crystal, space group, functional, net magnetic moment μ [Bohr magnetons per atom]
NpH3, P63/mmc, DFT-r2SCAN, 0.00